Calculated properties

Q: What does r2SCAN+rVV10 give for Cu2PtCl4F2 (C2/m)?
A: The net magnetic moment is 0.00 μB per formula unit.

Task: estimate the r2SCAN+U result for Ba7La16Cu4CoPt4O40 (P1) (remark: the magnetic order is undecided).
Answer: net magnetic moment 1.00 μB per formula unit

Q: What does r2SCAN+U+rVV10 give for Mn3(SeO3)4 (P-1) (remark: the magnetic order is undecided)?
A: The net magnetic moment is 13.00 μB per formula unit.

Task: estimate the r2SCAN+U result for K2ZnCoF6 (P4/mmm).
Answer: net magnetic moment 0.00 μB per formula unit

Task: estimate the r²SCAN result for TcRh4 (R-3m).
Answer: net magnetic moment 0.00 μB per formula unit

Task: estimate the TM result for RhNi3 (P63/mmc).
Answer: net magnetic moment 3.12 μB per formula unit

Q: What does r²SCAN give for RbC4O4N3H2 (P21/c)?
A: The net magnetic moment is 0.00 μB per formula unit.

Task: estimate the HSE06+D3 result for MgBe2As2 (P-3m1).
Answer: net magnetic moment 0.00 μB per formula unit

Task: estimate the r²SCAN result for MgMnO3 (R-3) (remark: not the ground state).
Answer: net magnetic moment 3.0 μB per formula unit

Task: estimate the r²SCAN result for TiTa4Fe6Sb5 (P1).
Answer: net magnetic moment 0.00 μB per formula unit

Q: What does r2SCAN+U give for Ca16Fe5Ti11O47 (P1)?
A: The net magnetic moment is 5.00 μB per formula unit.

Q: What does r²SCAN give for Na4Sr4Ti3GeRu4O24 (P-43m)?
A: The net magnetic moment is 0.05 μB per formula unit.

Task: estimate the r2SCAN+rVV10 result for La5GaBi2 (Pbam).
Answer: net magnetic moment 3.02 μB per formula unit

Task: estimate the HSEsol result for NaSi2N3 (P31).
Answer: net magnetic moment 0.00 μB per formula unit

Task: estimate the GGA-PBEsol result for PbCa2CuSi2O8 (P-3m1) (remark: another spin order may be lower).
Answer: net magnetic moment 1.00 μB per formula unit

Task: estimate the GGA-PBEsol result for NiAs-type CrTe.
Answer: net magnetic moment 3.40 μB per formula unit